DFT results

- B4FeTa (#191): PBEsol density of electronic states g(E) within roughly 0.2 eV on either side of the Fermi level 0.361 states/eV per atom, Voigt–Reuss–Hill shear modulus 206.9 GPa, aggregate Young's modulus Y (VRH) 511.5 GPa, elastic constant C11 657.6 GPa, elastic constant C12 199.4 GPa, elastic constant C13 188.2 GPa
- MoNTa (#129): LDA density of electronic states g(E) within roughly 0.2 eV on either side of the Fermi level 0.273 states/eV per atom
- SSe5Sn2Ta (#156), -1.5% (0001) biaxial strain: HSE06+D3(BJ) density of electronic states g(E) within roughly 0.2 eV on either side of the Fermi level 0.192 states/eV per atom
- O6TiW2 (#187): optB86b-vdW density of electronic states g(E) within roughly 0.2 eV on either side of the Fermi level 0.213 states/eV per atom
- Sn2Si5C (P3m1): v2-sregTM density of electronic states g(E) within roughly 0.2 eV on either side of the Fermi level 0.255 states/eV per atom
- AuSr2 (#58), +2.4% (010) biaxial strain: HSE06 density of electronic states g(E) within roughly 0.2 eV on either side of the Fermi level 0.558 states/eV per atom, E_strained − E_unstrained 3.937 meV atom⁻¹, average in-plane stress (σ_xx + σ_yy)/2 (tensile > 0) 0.597 GPa
- ordered Mg0.8Zn0.2Cu (#123): vdW-DF2 density of electronic states g(E) within roughly 0.2 eV on either side of the Fermi level 0.268 states/eV per atom
- Al6Ga2Ir (#189): r²SCAN density of electronic states g(E) within roughly 0.2 eV on either side of the Fermi level 0.277 states/eV per atom, Voigt–Reuss–Hill shear modulus 41.92 GPa, aggregate Young's modulus Y (VRH) 109.2 GPa, elastic constant C11 182.4 GPa, elastic constant C12 54.84 GPa, elastic constant C13 69.14 GPa
- GaPd6W (#123): TM density of electronic states g(E) within roughly 0.2 eV on either side of the Fermi level 0.705 states/eV per atom
- Co2Cu3Mo3 (#155): r²SCAN (remark: doubtful: a missing or small moment may come from starting with too little spin, or none) density of electronic states g(E) within roughly 0.2 eV on either side of the Fermi level 0.955 states/eV per atom, Voigt–Reuss–Hill shear modulus 59.49 GPa, aggregate Young's modulus Y (VRH) 162.9 GPa, elastic constant C11 284.6 GPa, elastic constant C12 161.4 GPa, elastic constant C13 166.9 GPa
- FeGaPd2 (#123): LDA density of electronic states g(E) within roughly 0.2 eV on either side of the Fermi level 1.042 states/eV per atom, average electron speed at the Fermi level 1.917 10⁵ m/s, spin polarization near E_F -85.07 %, Voigt–Reuss–Hill shear modulus 62.84 GPa, aggregate Young's modulus Y (VRH) 170.6 GPa, elastic constant C11 247.3 GPa
- BiCdSSe (#160): HSE06 density of electronic states g(E) within roughly 0.2 eV on either side of the Fermi level 0.489 states/eV per atom
- AlAs2Ga2N (#156): HSE06 density of electronic states g(E) within roughly 0.2 eV on either side of the Fermi level 0.055 states/eV per atom, Voigt–Reuss–Hill shear modulus 35.84 GPa, aggregate Young's modulus Y (VRH) 94.67 GPa, elastic constant C11 123.9 GPa, elastic constant C12 75.69 GPa, elastic constant C13 49.48 GPa
- VCu3 (Pm-3m), on the lattice of VIr3: HSE06 density of electronic states g(E) within roughly 0.2 eV on either side of the Fermi level 0.274 states/eV per atom, spin polarization near E_F -20.82 %, largest single-site spin moment (m_max) 2.787 μ_B
- MoAs (molybdenum monoarsenide) (#194): WC density of electronic states g(E) within roughly 0.2 eV on either side of the Fermi level 0.509 states/eV per atom
- Hg4S4SnTe (#160): r²SCAN+rVV10 (remark: doubtful) density of electronic states g(E) within roughly 0.2 eV on either side of the Fermi level 0.223 states/eV per atom